Simulation summary

crystal, symmetry, method, result
Ti5In2Bi, I4/mmm, r²SCAN, ΔE_hull 36 meV per atom; atomisation energy per atom 4.02 eV/atom; DOS at the Fermi level 0.64 per eV per atom; unenhanced Sommerfeld coefficient γ 12.08 mJ/(mol K²); ρ 7.42 g/cm3; formation energy with SOC -0.193 eV/atom
IrCo₃Te₈, C2/m, r2SCAN+rVV10, ΔE_hull 34 meV per atom; atomisation energy per atom 3.74 eV/atom; DOS at the Fermi level 0.46 per eV per atom; unenhanced Sommerfeld coefficient γ 13.0 mJ/(mol K²); ρ 8.36 g/cm3; formation energy with SOC -0.196 eV/atom
Pd₂Ba₄Si₂₁, Ama2, r²SCAN, ΔE_hull 0.0 meV per atom; atomisation energy per atom 4.54 eV/atom; DOS at the Fermi level 0.21 per eV per atom; unenhanced Sommerfeld coefficient γ 13.0 mJ/(mol K²); ρ 4.00 g/cm3
Pt₁₂NbTi₃, P4/mmm, r²SCAN, ΔE_hull 41 meV per atom; atomisation energy per atom 6.37 eV/atom; DOS at the Fermi level 0.54 per eV per atom; unenhanced Sommerfeld coefficient γ 20.3 mJ/(mol K²); ρ 17.56 g/cm3; formation energy with SOC -0.811 eV/atom
Al₂Pt₄Pd₃, C2/m, r²SCAN, ΔE_hull 54 meV per atom; atomisation energy per atom 5.28 eV/atom; DOS at the Fermi level 0.55 per eV per atom; unenhanced Sommerfeld coefficient γ 11.70 mJ/(mol K²); ρ 14.44 g/cm3; formation energy with SOC -0.569 eV/atom
Cu₂Pt₂Ge, R3̄m, r²SCAN, ΔE_hull 51 meV per atom; atomisation energy per atom 4.85 eV/atom; DOS at the Fermi level 0.19 per eV per atom; unenhanced Sommerfeld coefficient γ 2.30 mJ/(mol K²); ρ 14.27 g/cm3; formation energy with SOC -0.220 eV/atom
Mo₂La₃N₆, I4/mmm, r²SCAN, ΔE_hull 53 meV per atom; atomisation energy per atom 5.96 eV/atom; DOS at the Fermi level 0.38 per eV per atom; unenhanced Sommerfeld coefficient γ 10.0 mJ/(mol K²); ρ 7.19 g/cm3
MnFeB, Pmma, r²SCAN, ΔE_hull 80 meV per atom; atomisation energy per atom 4.93 eV/atom; DOS at the Fermi level 0.58 per eV per atom; unenhanced Sommerfeld coefficient γ 4.11 mJ/(mol K²); ρ 7.02 g/cm3
Zn₄Ba, I4/mmm, r²SCAN, ΔE_hull 60 meV per atom; atomisation energy per atom 1.78 eV/atom; DOS at the Fermi level 0.59 per eV per atom; unenhanced Sommerfeld coefficient γ 6.90 mJ/(mol K²); ρ 6.02 g/cm3
AlTaGe, F222, r²SCAN, ΔE_hull 49 meV per atom; atomisation energy per atom 5.41 eV/atom; DOS at the Fermi level 0.30 per eV per atom; unenhanced Sommerfeld coefficient γ 2.16 mJ/(mol K²); ρ 9.64 g/cm3; formation energy with SOC -0.265 eV/atom
HfZrTiPd4As4, Pm, r²SCAN, ΔE_hull 27 meV per atom; atomisation energy per atom 4.88 eV/atom; DOS at the Fermi level 0.13 per eV per atom; unenhanced Sommerfeld coefficient γ 3.4 mJ/(mol K²); ρ 8.89 g/cm3; formation energy with SOC -0.823 eV/atom
Ta2NiB2, Immm, r²SCAN, ΔE_hull 29 meV per atom; atomisation energy per atom 7.32 eV/atom; DOS at the Fermi level 0.42 per eV per atom; unenhanced Sommerfeld coefficient γ 4.95 mJ/(mol K²); ρ 13.36 g/cm3; formation energy with SOC -0.726 eV/atom